Computed values

AlCNTi₃ (P3̄m1, no. 164) | r²SCAN | energy above hull: 19 meV/atom | cohesive energy: 6.20 eV/atom | states at Fermi level: 0.44 per eV per atom | unenhanced Sommerfeld coefficient: 6.18 mJ/(mol K²) | density: 4.43 g/cm³ [measured: AlCNTi3 (hexagonal, P63/mmc): density 4.5 g/cm³ (polycrystal, experimental density)]
CeOS₂Sn (P4/nmm, no. 129) | r²SCAN | energy above hull: 10 meV/atom | cohesive energy: 5.16 eV/atom | states at Fermi level: 0.90 per eV per atom | unenhanced Sommerfeld coefficient: 10.65 mJ/(mol K²) | density: 5.46 g/cm³ | formation energy with spin-orbit coupling: -1.961 eV/atom
CeRhZn (Pnma, no. 62) | r²SCAN | energy above hull: 0.0 meV/atom | cohesive energy: 4.33 eV/atom | states at Fermi level: 0.91 per eV per atom | unenhanced Sommerfeld coefficient: 6.45 mJ/(mol K²) | density: 8.79 g/cm³
RbLuCu2P2 (P-3m1) | r²SCAN | energy above hull: 0.0 meV/atom | cohesive energy: 4.08 eV/atom | states at Fermi level: 0.12 per eV per atom | unenhanced Sommerfeld coefficient: 1.74 mJ/(mol K²) | density: 6.11 g/cm³
GaPd₂Pt₆ (P4₂/mnm, no. 136) | r²SCAN | energy above hull: 1 meV/atom | cohesive energy: 5.25 eV/atom | states at Fermi level: 0.98 per eV per atom | unenhanced Sommerfeld coefficient: 20.70 mJ/(mol K²) | density: 17.88 g/cm³ | formation energy with spin-orbit coupling: -0.221 eV/atom
NiSn₈Y₄ (Pmm2, no. 25) | r²SCAN | energy above hull: 10 meV/atom | cohesive energy: 4.25 eV/atom | states at Fermi level: 0.33 per eV per atom | unenhanced Sommerfeld coefficient: 10.0 mJ/(mol K²) | density: 6.97 g/cm³ | formation energy with spin-orbit coupling: -0.617 eV/atom
ZrAgAuIn (F-43m) | r²SCAN | energy above hull: 112 meV/atom | cohesive energy: 3.95 eV/atom | states at Fermi level: 0.36 per eV per atom | unenhanced Sommerfeld coefficient: 3.40 mJ/(mol K²) | density: 10.99 g/cm³ | formation energy with spin-orbit coupling: -0.366 eV/atom
Au₂Pd₆Ti (C2/m, no. 12) | r²SCAN | energy above hull: 23 meV/atom | cohesive energy: 4.36 eV/atom | states at Fermi level: 0.41 per eV per atom | unenhanced Sommerfeld coefficient: 8.82 mJ/(mol K²) | density: 12.93 g/cm³ | formation energy with spin-orbit coupling: -0.355 eV/atom
CaCu₂Eu₂O₆ (C2/c, no. 15) | r²SCAN | energy above hull: 42 meV/atom | cohesive energy: 5.11 eV/atom | states at Fermi level: 0.37 per eV per atom | unenhanced Sommerfeld coefficient: 9.7 mJ/(mol K²) | density: 6.81 g/cm³
SbSe₂Sn₄Te (P2/m, no. 10) | r2SCAN+rVV10 | energy above hull: 62 meV/atom | cohesive energy: 3.32 eV/atom | states at Fermi level: 0.38 per eV per atom | unenhanced Sommerfeld coefficient: 7.12 mJ/(mol K²) | density: 6.51 g/cm³ | formation energy with spin-orbit coupling: -0.244 eV/atom
PdPtAg4 (Pmmm) | r²SCAN | energy above hull: 35 meV/atom | cohesive energy: 3.59 eV/atom | states at Fermi level: 0.27 per eV per atom | unenhanced Sommerfeld coefficient: 3.84 mJ/(mol K²) | density: 12.35 g/cm³ | formation energy with spin-orbit coupling: -0.032 eV/atom
AgPt₂Sn₄ (R3̄m, no. 166) | r²SCAN | energy above hull: 16 meV/atom | cohesive energy: 4.26 eV/atom | states at Fermi level: 0.34 per eV per atom | unenhanced Sommerfeld coefficient: 5.67 mJ/(mol K²) | density: 10.39 g/cm³ | formation energy with spin-orbit coupling: -0.346 eV/atom
Au₃Te₄Zr (P4̄3m, no. 215) | r2SCAN+rVV10 | energy above hull: 52 meV/atom | cohesive energy: 3.81 eV/atom | states at Fermi level: 0.49 per eV per atom | unenhanced Sommerfeld coefficient: 9.28 mJ/(mol K²) | density: 8.44 g/cm³ | formation energy with spin-orbit coupling: -0.388 eV/atom
AgAuLaY (Amm2, no. 38) | r²SCAN | energy above hull: 31 meV/atom | cohesive energy: 4.17 eV/atom | states at Fermi level: 0.70 per eV per atom | unenhanced Sommerfeld coefficient: 6.60 mJ/(mol K²) | density: 8.46 g/cm³ | formation energy with spin-orbit coupling: -0.601 eV/atom
HfSc₇ (Immm, no. 71) | r²SCAN | energy above hull: 79 meV/atom | cohesive energy: 4.24 eV/atom | states at Fermi level: 1.11 per eV per atom | unenhanced Sommerfeld coefficient: 21.04 mJ/(mol K²) | density: 4.22 g/cm³ | formation energy with spin-orbit coupling: 0.077 eV/atom
NbRh₃Sn₂ (Imma, no. 74) | r²SCAN | energy above hull: 121 meV/atom | cohesive energy: 5.30 eV/atom | states at Fermi level: 0.38 per eV per atom | unenhanced Sommerfeld coefficient: 5.40 mJ/(mol K²) | density: 10.77 g/cm³ | formation energy with spin-orbit coupling: -0.413 eV/atom
scandium monochloride (ScCl) (R3̄m, no. 166) | r2SCAN+rVV10 | energy above hull: 0.0 meV/atom | cohesive energy: 4.50 eV/atom | states at Fermi level: 0.60 per eV per atom | unenhanced Sommerfeld coefficient: 2.82 mJ/(mol K²) | density: 2.91 g/cm³
BaCuF₆ (R3̄m, no. 166) | r²SCAN | energy above hull: 37 meV/atom | cohesive energy: 3.83 eV/atom | states at Fermi level: 0.36 per eV per atom | unenhanced Sommerfeld coefficient: 6.80 mJ/(mol K²) | density: 4.73 g/cm³
HfTi2Ni2Pd2As4 (Pm) | r²SCAN | energy above hull: 24 meV/atom | cohesive energy: 4.83 eV/atom | states at Fermi level: 0.18 per eV per atom | unenhanced Sommerfeld coefficient: 4.7 mJ/(mol K²) | density: 8.47 g/cm³ | formation energy with spin-orbit coupling: -0.766 eV/atom
TiV3 (Cmcm) | r²SCAN | energy above hull: 39 meV/atom | cohesive energy: 4.65 eV/atom | states at Fermi level: 0.91 per eV per atom | unenhanced Sommerfeld coefficient: 8.60 mJ/(mol K²) | density: 5.62 g/cm³ [measured: V0.75Ti0.25 (alloy, bcc, Im-3m): Sommerfeld coefficient 10.6 mJ/(mol K²) (normal state)]
MnNi₅S (P4/mmm, no. 123) | r²SCAN | energy above hull: 100 meV/atom | cohesive energy: 4.43 eV/atom | states at Fermi level: 0.40 per eV per atom | unenhanced Sommerfeld coefficient: 6.65 mJ/(mol K²) | density: 7.85 g/cm³
Co₂InMg₂ (Immm, no. 71) | r²SCAN | energy above hull: 208 meV/atom | cohesive energy: 2.92 eV/atom | states at Fermi level: 0.31 per eV per atom | unenhanced Sommerfeld coefficient: 3.60 mJ/(mol K²) | density: 5.52 g/cm³
Cu₄Ni₄Pd (I4/mmm, no. 139) | r²SCAN | energy above hull: 78 meV/atom | cohesive energy: 4.22 eV/atom | states at Fermi level: 0.73 per eV per atom | unenhanced Sommerfeld coefficient: 15.48 mJ/(mol K²) | density: 9.60 g/cm³
AsLa₄SnTe₂ (P2/m, no. 10) | r2SCAN+rVV10 | energy above hull: 12 meV/atom | cohesive energy: 5.22 eV/atom | states at Fermi level: 0.31 per eV per atom | unenhanced Sommerfeld coefficient: 5.84 mJ/(mol K²) | density: 6.27 g/cm³ | formation energy with spin-orbit coupling: -1.661 eV/atom
CuPd₅Te₈ (F4̄3m, no. 216) | r2SCAN+rVV10 | energy above hull: 47 meV/atom | cohesive energy: 3.60 eV/atom | states at Fermi level: 0.60 per eV per atom | unenhanced Sommerfeld coefficient: 19.7 mJ/(mol K²) | density: 7.72 g/cm³ | formation energy with spin-orbit coupling: -0.281 eV/atom
AlLa₂Zn₂ (C2/m, no. 12) | r²SCAN | energy above hull: 28 meV/atom | cohesive energy: 3.28 eV/atom | states at Fermi level: 0.59 per eV per atom | unenhanced Sommerfeld coefficient: 7.00 mJ/(mol K²) | density: 5.83 g/cm³
Ba3Al2Ge2 (C2/m) | r²SCAN | energy above hull: 96 meV/atom | cohesive energy: 3.50 eV/atom | states at Fermi level: 0.48 per eV per atom | unenhanced Sommerfeld coefficient: 7.84 mJ/(mol K²) | density: 4.49 g/cm³
Ca₃MgPd₄ (P4/mmm, no. 123) | r²SCAN | energy above hull: 40 meV/atom | cohesive energy: 3.69 eV/atom | states at Fermi level: 0.39 per eV per atom | unenhanced Sommerfeld coefficient: 7.28 mJ/(mol K²) | density: 5.91 g/cm³
Fe2PdPt8 (C2/m) | r²SCAN | energy above hull: 31 meV/atom | cohesive energy: 5.56 eV/atom | states at Fermi level: 0.75 per eV per atom | unenhanced Sommerfeld coefficient: 19.4 mJ/(mol K²) | density: 18.1 g/cm³ | formation energy with spin-orbit coupling: -0.194 eV/atom
Cr₃O₂₄Ta₈ (Imm2, no. 44) | r2SCAN+U | energy above hull: 85 meV/atom | states at Fermi level: 0.07 per eV per atom | unenhanced Sommerfeld coefficient: 5.6 mJ/(mol K²) | density: 8.08 g/cm³ | formation energy with spin-orbit coupling: -2.930 eV/atom
Ca₃S₈Sc₃Zn (R3̄m, no. 166) | r²SCAN | energy above hull: 95 meV/atom | cohesive energy: 4.95 eV/atom | states at Fermi level: 0.23 per eV per atom | unenhanced Sommerfeld coefficient: 8.2 mJ/(mol K²) | density: 3.05 g/cm³
CsCuO₈Ru₂ (R3̄, no. 148) | r2SCAN+U | energy above hull: 62 meV/atom | states at Fermi level: 0.34 per eV per atom | unenhanced Sommerfeld coefficient: 9.5 mJ/(mol K²) | density: 4.30 g/cm³